Calculated properties

Task: estimate the r2SCAN meta-GGA result for Cs2SrV4O12 (space group P4/mmm) (remark: without LO-TO splitting).
Answer: highest phonon wavenumber at q = 0 (without LO–TO splitting) 1003 cm^-1

Q: What does HSE06+D3(BJ) give for HfS4Se2Sn2 (space group P-3m1) (remark: without LO-TO splitting)?
A: The highest phonon wavenumber at q = 0 (without LO–TO splitting) is 355 cm^-1.

Q: What does DFT (PBEsol) give for AlTaW2 (space group Fm-3m) (remark: without LO-TO splitting)?
A: The highest phonon wavenumber at q = 0 (without LO–TO splitting) is 312 cm^-1.

As measured, AlC3Ta4 (P63/mmc) has a highest zone-centre phonon of 685 cm⁻¹ (α, highest Raman-active mode, E1g, Raman spectroscopy).
Task: estimate the RPBE result for AlC3Ta4 MAX phase (remark: without LO-TO splitting).
Answer: highest phonon wavenumber at q = 0 (without LO–TO splitting) 660 cm^-1

Task: estimate the r2SCAN+U result for CuF6NiRh (space group P42nm) (remark: has imaginary modes; without LO-TO splitting).
Answer: highest phonon wavenumber at q = 0 (without LO–TO splitting) 504 cm^-1

Task: estimate the HSEsol result for CdPPt5 (space group P4/mmm) (remark: without LO-TO splitting).
Answer: highest phonon wavenumber at q = 0 (without LO–TO splitting) 344 cm^-1

Q: What does rVV10 give for In2PbBr6 (space group R3) (remark: without LO-TO splitting)?
A: The highest phonon wavenumber at q = 0 (without LO–TO splitting) is 210 cm^-1.

Q: What does r2SCAN meta-GGA give for Al4In2P3Sb3 (space group P3m1) (-3% (11-20) biaxial strain, out-of-plane dimension fixed) (remark: without LO-TO splitting)?
A: The highest phonon wavenumber at q = 0 (without LO–TO splitting) is 471 cm^-1.

Task: estimate the PET-OMAD-S (machine-learned potential) result for Al3As5Ga4P2 (space group R3m) (remark: without LO-TO splitting).
Answer: highest phonon wavenumber at q = 0 (without LO–TO splitting) 439 cm^-1

Task: estimate the HSE06 hybrid DFT result for Cl2IK (space group R-3m) (using the RbICl2 cell parameters) (remark: without LO-TO splitting).
Answer: highest phonon wavenumber at q = 0 (without LO–TO splitting) 267 cm^-1

Task: estimate the DFT (PBEsol) result for F3MoNa3O3 (space group R3) (biaxially strained by -1.5% in the (0001) plane) (remark: without LO-TO splitting).
Answer: highest phonon wavenumber at q = 0 (without LO–TO splitting) 906 cm^-1

Q: What does rVV10 give for Bi2SSb2SeTe4 (space group Cm) (uniaxial ε_[001] = +2%, ε⊥ = 0) (remark: without LO-TO splitting)?
A: The highest phonon wavenumber at q = 0 (without LO–TO splitting) is 192 cm^-1.

Task: estimate the DFT (PBEsol) result for TaTi3CN3 (space group P4mm) (remark: without LO-TO splitting).
Answer: highest phonon wavenumber at q = 0 (without LO–TO splitting) 685 cm^-1

Task: estimate the r2SCAN meta-GGA result for B2HfZr (space group P4/mmm) (remark: without LO-TO splitting).
Answer: highest phonon wavenumber at q = 0 (without LO–TO splitting) 549 cm^-1

Q: What does r2SCAN meta-GGA give for RhAsP (space group P21/c) (remark: without LO-TO splitting)?
A: The highest phonon wavenumber at q = 0 (without LO–TO splitting) is 457 cm^-1.

Task: estimate the SG4 result for FeSi2 (space group P4/mmm) (biaxially strained by -0.8% in the (001) plane) (remark: without LO-TO splitting).
Answer: highest phonon wavenumber at q = 0 (without LO–TO splitting) 555 cm^-1